With r2SCAN+U, we obtain for Fe2TeO6 [P42/mnm] a shear modulus of 101 GPa, a Young's modulus (Y) of 260 GPa, a negative ratio of transverse to axial strain of 0.29, a D_calc of 5.72 g/cm3, a bulk modulus B of 200 GPa and a universal anisotropic index of 1.1.
With r2SCAN, we obtain for ZrMnFeP2 [I-4m2] a shear modulus of 123 GPa, a Young's modulus (Y) of 310 GPa, a negative ratio of transverse to axial strain of 0.26, a D_calc of 6.81 g/cm3, a bulk modulus B of 213 GPa and a universal anisotropic index of 0.04.